Computed values

At the r2SCAN+rVV10 level, Ga3Co4V (Cmmm) (Cmmm chemical order, 42% hetero-pairs) shows a near-Fermi-level density of states (DOS, window half-width ≈ 0.4 eV) of 0.440 states/eV per atom, a spin polarisation in the vicinity of the Fermi level of 32.20 % and a maximum local spin moment of 0.842 μ_B.
At the PBEsol level, AlCo2Zr (P4/mmm) (P4/mmm chemical order, 67% hetero-pairs) shows a near-Fermi-level density of states (DOS, window half-width ≈ 0.4 eV) of 0.634 states/eV per atom, a spin polarisation in the vicinity of the Fermi level of 14.30 %, a maximum local spin moment of 0.410 μ_B and an energy difference ΔE with respect to the Fm-3m ordered configuration of 92.86 meV per atom.
According to PBEsol, a neutral Zr vacancy in Zr2WMo3 (R-3m) (24-atom cell) has a near-Fermi-level density of states (DOS, window half-width ≈ 0.4 eV) of 0.823 states/eV per atom.
At the HSE06 level, the neutral V(Zn) defect (site 2 of 3) in Zn4AgBa2Ge3 (P-4m2) (supercell of 40 atoms) shows a near-Fermi-level density of states (DOS, window half-width ≈ 0.4 eV) of 0.286 states/eV per atom.
At the HISS level, the Zr(Sn) defect in ζ′-SnAu5 (1 in every 4 substituted) shows a near-Fermi-level density of states (DOS, window half-width ≈ 0.4 eV) of 0.259 states/eV per atom.
At the PBEsol level, PtFeTa4 (P4/mcc) shows a near-Fermi-level density of states (DOS, window half-width ≈ 0.4 eV) of 0.930 states/eV per atom.
At the r2SCAN+rVV10 level, Ni2MgH3 (Cmce) shows a near-Fermi-level density of states (DOS, window half-width ≈ 0.4 eV) of 0.260 states/eV per atom.
At the rev-vdW-DF2 level, Ni2HfMg (Immm) shows a near-Fermi-level density of states (DOS, window half-width ≈ 0.4 eV) of 0.685 states/eV per atom.
At the optB88-vdW level, the neutral v(V) defect (site 2 of 4) in ordered V3W0.5Mo0.5 (Amm2) (supercell of 32 atoms) shows a near-Fermi-level density of states (DOS, window half-width ≈ 0.4 eV) of 1.303 states/eV per atom.
According to r2SCAN+D3(BJ)-ATM+SOC, SnZr2 (P4/nmm) has a near-Fermi-level density of states (DOS, window half-width ≈ 0.4 eV) of 0.763 states/eV per atom.
At the HSE06 level, filled β-Mn-type Ni2Mo3N (remark: doubtful: the average over energy may be far from the value at the Fermi level itself, and can even change the other way) shows a near-Fermi-level density of states (DOS, window half-width ≈ 0.4 eV) of 0.419 states/eV per atom.
At the MS-PBEl level, the Pt(Au) defect (next to 10 Au and 2 Cr) in Au8Cr (I4/mmm) (1 in every 24 substituted) shows a near-Fermi-level density of states (DOS, window half-width ≈ 0.4 eV) of 0.385 states/eV per atom, a spin polarisation in the vicinity of the Fermi level of 20.59 % and a maximum local spin moment of 3.834 μ_B.